tetragonal titanium tritelluride (space group P4/mmm, tetragonal); SCAN+rVV10; volume: 28.1 Å³ per atom
cubic Fr2LiCmI6 (space group Fm-3m, cubic); r²SCAN+rVV10 shifted to the HSE06 gap; onset of direct absorption at 10 per μm: 5.05 eV; direct absorption at 589 nm: 0.00 per μm; efficiency of an ideal solar cell 0.5 μm thick by direct absorption: 0.0 %
monoclinic CuCrHfS4 (space group Cm, monoclinic), at 600 K; r²SCAN; median free path (heat carriers): 37 nm; median speed (heat carriers): 2.5 km/s; median lifetime (heat carriers): 12 ps
NaCl-type potassium hydride, K self-interstitial (K_i); DD-RSH-CAM; transition level above valence band (+1/0): 6.32 eV; transition level below conduction band (+1/0): 0.14 eV
rhombohedral Sc4Cu2ZnAl (space group R-3m, rhombohedral); r²SCAN; volume: 18.1 Å³ per atom
orthorhombic barium diphosphate (space group Amm2, orthorhombic); r²SCAN + spin-orbit coupling; valence spin splitting: 0.00 meV; conduction spin splitting: 0.00 meV
rhombohedral Sc6WO12 (space group R-3, rhombohedral), Cl substitutional on O (Cl_O), site 18f at 0.02 0.18 0.88; HSE06 (remark: further charges may be stable); transition level above valence band (+1/0): 3.77 eV; transition level below conduction band (+1/0): 0.89 eV
hexagonal Ba3Sr2Sb3 (space group P6_3/mcm, hexagonal); r²SCAN+rVV10; mean Bader charge (Ba): 1.13 e; mean Bader charge (Sr): 1.36 e; mean Bader charge (Sb): -1.94 e
Ta2IrB2 (space group P4/mbm); r²SCAN; density: 16.03 g/cm³; energy above competing phases: 59 meV/atom; cohesive energy: 7.85 eV/atom; states at Fermi level: 0.54 per eV per atom
orthorhombic MoIr2Co (space group Amm2, orthorhombic); PBEsol+SOC; calculated band gap: 0.00 eV
tetragonal Y2AuGa8 (space group P4/mmm, tetragonal); r²SCAN; states at the Fermi level per eV per atom of its element (Y 4d): 0.41; states at the Fermi level per eV per atom of its element (Au 5d): 0.11; states at the Fermi level per eV per atom of its element (Ga 4s): 0.091; states at the Fermi level per eV per atom of its element (Ga 4p): 0.24
cubic DyRh3C (space group Pm-3m, cubic); HSE06; undoped conductivity over relaxation time (300 K): 100 ×10¹⁸ per Ω m s; undoped conductivity over relaxation time (600 K): 100 ×10¹⁸ per Ω m s; undoped conductivity over relaxation time (900 K): 100 ×10¹⁸ per Ω m s
tetragonal Ni2PtSi (space group P4/mmm, tetragonal); r²SCAN; field gradient Vzz (Ni): -4.32 ×10²¹ V/m²; field gradient's asymmetry (Ni): 0.37; quadrupole coupling size (Ni): 16.9 MHz; highest NQR line (Ni): 8.64 MHz; field gradient's asymmetry (Si): 0.00
triclinic NaTm(SeO4)2 (space group P-1, triclinic); r²SCAN; mean electron effective mass: 0.57 electron masses
hexagonal LaAgAu (space group P-6m2, hexagonal); r²SCAN; volume: 24.5 Å³ per atom
orthorhombic dicalcium aluminate (space group Fmmm, orthorhombic), Al-on-Ca antisite defect (Al_Ca), in the growth that favours it most; r²SCAN with HSE06 band edges (remark: further charges may be stable); formation energy with Fermi level in mid gap: 0.88 eV
monoclinic Cu2CdGeSe3S (space group Cm, monoclinic); r²SCAN; electron density of states mass: 0.073 m_e; effective density of conduction states at 300 K: 4.9e+17 per cm³; distance to the next conduction band: 1.67 eV; hole mass: 0.75 m_e; hole density of states mass: 1.4 m_e; effective density of valence states at 300 K: 4.1e+19 per cm³
LaMgZn2In (space group I-4m2); r²SCAN; resistivity rise at 300 K: 0.35 % per K; resistivity at 77 K: 4.1 μΩ cm; resistivity of 8nm wire along best of three axes at 300 K: 36 μΩ cm; current weighted mean free path at 300 K: 8.0 nm; Drude lifetime at 300 K: 11 fs; electronic thermal conductivity by Wiedemann Franz at 300 K: 34 W/(m K)
trigonal BiNiPuO6 (space group P-31c, trigonal); r²SCAN+U; mean Bader basin volume (Bi): 17.6 Å³; mean Bader basin volume (Ni): 8.8 Å³; mean Bader basin volume (Pu): 13.0 Å³; mean Bader basin volume (O): 13.8 Å³
orthorhombic LiNbN2 (space group Pnma, orthorhombic); the study of doping limits (r²SCAN+rVV10, against HSE06's band edges); n-type doping limit below the conduction-band bottom: -0.41 eV; p-type doping limit above the valence-band top: 1.29 eV
orthorhombic Ni8AlP2 (space group Immm, orthorhombic); r²SCAN; states at the Fermi level per eV per atom of its element (Ni 3d): 0.54; states at the Fermi level per eV per atom of its element (Al 3p): 0.25; states at the Fermi level per eV per atom of its element (P 3p): 0.30
tetragonal V5Rh3 (space group P-4m2, tetragonal), j: 0.9, double counting: fixed, bands: pbesol, kelvin: 600; PBEsol+DMFT at 600 K with J = 0.9 eV and a fixed double counting; magnetic ions' share of the states at the poorer edge of the gap by DMFT, taken as 0 if there is no gap or a wide band sets it: 0.00 %
Sn(110)/PbSe(110) junction; r²SCAN+rVV10; shortest distance across: 2.72 Å
Ga7P5Sb2 (space group R3m), -1.5% biaxial strain in the (10-10) plane; PBEsol; lattice constant a: 3.998 Å; lattice constant c: 67.41 Å; density: 4.796 g/cm³; mean distance to the nearest neighbour: 2.367 Å; shortest distance from P to its first shell of neighbours: 2.316 Å; longest distance from P to its first shell of neighbours: 2.410 Å